DFT results

Y2MgRu2 (Immm) / r2SCAN / conventional cell volume (10 atoms): 210.9 Å³
orthorhombic CaIn6Sn2 (Fmmm) / r2SCAN / conventional cell volume (36 atoms): 958.0 Å³